Calculated properties

Compound, Symmetry, Case, Theory, Result
BaCuO2(010) surface, No. 63, Ba termination above 2 O, DFT (r2SCAN), moment within spheres of topmost atoms (Cu) 0.57 μB
CuCoP2O7, No. 1, -, r2SCAN+U, bulk over shear modulus 2.62; longitudinal sound speed 5.97 km/s; transverse sound speed 3.00 km/s; mean sound speed 3.36 km/s; Debye temperature 451 K; minimum lattice thermal conductivity 1.3 W/(m K)